First-principles data

Q: What does r2SCAN+U give for monoclinic V2MoF8 [C2/m]?
A: The single-crystal elastic constant C46 is 5.5 GPa.